Calculated properties

MgSiB4 in P6/mmm was studied in PBEsol, where its conventional cell volume (Z = 1) equals 53.40 Å³ and its volume per atom equals 8.899 Å³.
Within PBE, hexagonal ordered In0.25Al0.75N in P-6m2, No. 187 is found to have a unit-cell volume (8 atoms) of 92.63 Å³ and a volume per atom of 11.58 Å³.
Within MACE-MPA-0 (machine-learned potential), Hf4Si2CN in P-3m1 is found to have a unit cell volume (8 atoms) of 122.4 Å³ and a volume per atom of 15.30 Å³.
Within PET-OMat-S (machine-learned potential), orthorhombic vanadium titanium oxide V2TiO5 in Cmcm, No. 63 is found to have a conventional cell volume (32 atoms) of 381.9 Å³ and a volume per atom of 11.93 Å³.
B2 nickel monoaluminide was studied in PET-OMat (a learned potential that was trained on PBE), at its own relaxed structure and not DFT's, where its cell volume equals 24.02 Å³ and its number of atoms in the cell equals 2.
Within r²SCAN+D3(BJ), GeS2 in P42/nmc is found to have a cell volume of 133.0 Å³ and a number of formula units Z of 2.
tetragonal hafnium niobium carbide HfNbC2 in P4/mmm, No. 123 was studied in PET-OMat-S (machine-learned potential), where its cell volume equals 47.70 Å³ and its number of formula units Z equals 1.
Within r²SCAN, monoclinic Ag2Ga2S3Te in C2, No. 5 is found to have a cell volume of 376.7 Å³ and a number of formula units Z of 2.